DFT results

CaAuSi(011) (Imm2), terminated by Au over Ca and, on the other side, terminated by Ca over Si; r²SCAN; mean surface excess energy per unit area: 0.80 J/m^2; directionally averaged mean tensile surface stress f: 0.7 N/m
SrNi2O4 (P21/m), at 300 K; r²SCAN+U; lattice thermal conductivity (k_L): 5.3 W m⁻¹ K⁻¹; lattice thermal conductivity κ_l in the absence of isotopic disorder: 5.3 W m⁻¹ K⁻¹; lattice thermal conductivity of a polycrystal with 100 nm grains: 4.1 W m⁻¹ K⁻¹; lattice component of thermal diffusivity: 2.0 mm²/s; C_V: 2.66 MJ/(m³ K); specific-heat-weighted anharmonic phonon linewidth in percent of frequency: 1.9
Tl3ScPu2Te6 (C2/m); r²SCAN+rVV10; heat of formation: -1.05 eV per atom
V5W(PO4)6 (P1); r²SCAN+U; spacing between the uppermost valence band and the next one of like spin: 0.01 eV; ΔE to VB top of opposite spin: 0.43 eV
Rb3(SO4)F (I4/mcm); HSE06; calculated direct band gap: 7.12 eV; calculated E_g (with SOC): 7.06 eV
La2Pd4AgSb3 (P-4m2); r²SCAN; lightness in the CIE L*a*b* color space: 73; redness (a*): -1; CIE 1976 b* coordinate: 3; C*: 4
RbPb2VCl8 (P2/m); HSE06; calculated direct band gap: 2.86 eV; calculated E_g (with SOC): 2.86 eV
Ag3IBr2 (Imm2); r²SCAN+rVV10 shifted to the HSE06 gap; a-axis refractive index at 589 nm: 2.18; refractive index at 589 nm for light polarized along b: 2.17; n (E ∥ c, λ = 589 nm): 2.15; vs measured: Ag3IBr2 (rock-salt, Fm-3m): refractive index = 2.32 (at 546 nm), refractive index = 2.299 (at 589 nm)
Nb2CoRh (P4/mmm); r²SCAN; heat of formation: -0.24 eV per atom
C10H18CdN4O8 (C2/m); r²SCAN+rVV10; C46: -0.2 GPa
Ti4Fe3Ni (Pmmm); r²SCAN; shear modulus of elasticity: 75.2 GPa; E: 189 GPa; Poisson coefficient: 0.26; mass density: 6.54 g/cm^3; bulk modulus under hydrostatic loading: 129 GPa; universal elastic anisotropy (A_U): 0.06
K2Li2SnTe4 (Fmm2), ε_biax = +1.2% in the (001) plane; r²SCAN; distance from Sn to its farthest first-shell neighbor: 2.787 angstrom; perpendicular strain ε_⊥ along the (001) normal: -0.378 %
anatase (titanium dioxide), N–N defect pair (N_O–N_O); HSE06 (remark: N_O–N_O(+6) may not be converged; a level of N_O–N_O may be missing); pairing energy for N_O^{2+} + N_O^{4+} ⇌ (N_O-N_O)^{6+} (positive if bound): 2.73 eV
Ba3InSn2O9 (P-3m1); r²SCAN; Sn–O nearest-neighbor distance: 2.05 angstrom; In–O nearest-neighbor distance: 2.14 angstrom; Ba–O nearest-neighbor distance: 2.94 angstrom
Zr2PtS6 (P-3m1), V substituting for Pt, 1 in 4; r²SCAN (remark: doubtful: it includes the strain energy of another functional's geometry); substitutional energy: -0.67 eV
InGaAl4P2As4 (Cm); PET-OMat-S (machine-learned potential); volume per atom: 23.5 Å³ per atom
KYTe2 (R-3m); r²SCAN+rVV10; in-plane (ab) hole effective mass: 0.38 m_0; c-axis hole mass m_h,c: 2.3 m_0
α-zirconium, temperature: 300 K; r²SCAN; cubic anharmonic force as a percentage of the harmonic force at classical thermal displacements: 15; Γ_4ph as a percentage of Γ_total for heat-carrying phonons: 4; percentage of κ_lat carried by phonon coherences: 1
Na2Li2Sr2CaSi2N6 (P1); HSE06; calculated direct band gap: 3.37 eV; calculated E_g (with SOC): 3.01 eV
Sr2CrO5 (C2/m); r²SCAN; E_above_hull: 61 meV/atom; cohesive energy: 5.26 eV per atom; mass density: 3.95 g/cm^3
Sc11Ni4Ga9 (Cmmm); r²SCAN; plasma frequency: 2.87 eV; rms electron group velocity at E_F: 3.34 ×10⁵ m/s; electrical resistivity times electron MFP: 22.2 ×10⁻¹⁶ Ω m²; minimum plasma frequency: 1.72 eV; largest principal plasma frequency: 4.22 eV; ρ_0λ along the best axis: 11.4 ×10⁻¹⁶ Ω m²
Ba2Cu2SbO6 (C2/m); r²SCAN; average spin moment per Cu atom including induced moments: 0.50 μB
NbO2I (Pnma); r²SCAN+rVV10; exfoliation energy normalised by in-plane area: 17.1 meV Å⁻²; energy of exfoliation: 32 meV/atom; ionisation energy I of the free-standing layer: 5.93 eV
KIrO3 (Pn-3); r²SCAN; heat of formation: -1.23 eV per atom
La2Pd3PtGa4 (P-4m2); r²SCAN; Pt 5d orbital occupancy per atom: 8.9; band center ε_5d − E_F of occupied Pt states: -3.55 eV; Ga 4s orbital occupancy per atom: 1.2; band center ε_4s − E_F of occupied Ga states: -6.60 eV; Ga 4p orbital occupancy per atom: 2.1; band center ε_4p − E_F of occupied Ga states: -2.80 eV
Tl5AgI6 (C2/m); r²SCAN+rVV10; average net Bader charge per Tl atom: 0.58 e; average net Bader charge per Ag atom: 0.42 e; average net Bader charge per I atom: -0.55 e
Ti3Cu3N (Fd-3m); r²SCAN; volume per atom: 12.4 Å³ per atom
HfTiNbN3(11-20) (P3m1), 9.3-Å-thick slab; r²SCAN; surface energy: 2.54 J/m^2
Sc2WO6 (P4_2/mnm), Sc interstitial, at the allowed chemical potentials that minimize its formation energy; r²SCAN with HSE06 band edges (remark: further charges may be stable); formation energy (charge +3, Fermi level at VBM): -5.46 eV; formation energy (charge +2, Fermi level at VBM): -2.51 eV; formation energy (charge +1, Fermi level at VBM): 0.93 eV
Zr2BiAs (R-3m); r²SCAN; Zr 4d PDOS at E_F (states/eV/Zr atom): 0.70; Bi 6s PDOS at E_F (states/eV/Bi atom): 0.007; Bi 6p PDOS at E_F (states/eV/Bi atom): 0.11; As 4s PDOS at E_F (states/eV/As atom): 0.004; As 4p PDOS at E_F (states/eV/As atom): 0.041
SrCa2Te3 (C2/m), ordered variant in Immm; HSE06; calculated bandgap: 2.37 eV
A15 V3Au, (001) biaxial strain, ε_∥ = +2.4%, ε_⊥ = 0; r²SCAN; lowest Γ-point phonon frequency excluding acoustic modes (imaginary reported as negative): 72.58 cm-1